Calculated properties

1. trigonal CsF6IrTl [P312]: DFT-r2SCAN Vzz at the F nucleus 15.5 ×10²¹ V/m²
2. hexagonal Mn2Ni6O18PbTe3 [P6_3/m]: r²SCAN+U Vzz at the Pb nucleus 22.6 ×10²¹ V/m², Pb quadrupolar asymmetry parameter ηQ 0.00, Vzz at the Ni nucleus -2.08 ×10²¹ V/m², Ni quadrupolar asymmetry parameter ηQ 0.39, magnitude of e²qQ/h at the Ni site 8.14 MHz, highest Ni NQR frequency 4.17 MHz
3. tetragonal Ga6LaSc [P4/mmm]: DFT-r2SCAN Vzz at the La nucleus 4.84 ×10²¹ V/m², La quadrupolar asymmetry parameter ηQ 0.00, magnitude of e²qQ/h at the La site 24.1 MHz, highest La NQR frequency 5.17 MHz, Vzz at the Sc nucleus -1.70 ×10²¹ V/m², Sc quadrupolar asymmetry parameter ηQ 0.00
4. tetragonal Ag4Au5Sn [P4/mmm]: DFT-r2SCAN Vzz at the Sn nucleus -7.11 ×10²¹ V/m², Sn quadrupolar asymmetry parameter ηQ 0.00
5. trigonal ordered SrIn1.5Al0.5 [P3m1]: DFT-r2SCAN Vzz at the Al nucleus 0.97 ×10²¹ V/m², Al quadrupolar asymmetry parameter ηQ 0.00, magnitude of e²qQ/h at the Al site 3.43 MHz, highest Al NQR frequency 1.03 MHz
6. rhombohedral La6O12Rh [R-3]: DFT-r2SCAN Vzz at the La nucleus -19.8 ×10²¹ V/m², La quadrupolar asymmetry parameter ηQ 0.57, magnitude of e²qQ/h at the La site 98.8 MHz, highest La NQR frequency 20.5 MHz, Vzz at the Rh nucleus 1.63 ×10²¹ V/m², Rh quadrupolar asymmetry parameter ηQ 0.00
7. SrSnSe3 [Pnma]: r²SCAN+rVV10 Vzz at the Sr nucleus -2.72 ×10²¹ V/m², Sr quadrupolar asymmetry parameter ηQ 0.69, magnitude of e²qQ/h at the Sr site 20.1 MHz, highest Sr NQR frequency 3.21 MHz, Vzz at the Sn nucleus -4.37 ×10²¹ V/m², Sn quadrupolar asymmetry parameter ηQ 0.64
8. monoclinic NiO6SeZn2 [C2/c]: r²SCAN+U Vzz at the Zn nucleus 3.14 ×10²¹ V/m², Zn quadrupolar asymmetry parameter ηQ 0.96, magnitude of e²qQ/h at the Zn site 9.27 MHz, highest Zn NQR frequency 2.47 MHz, Vzz at the Ni nucleus 2.81 ×10²¹ V/m², Ni quadrupolar asymmetry parameter ηQ 0.07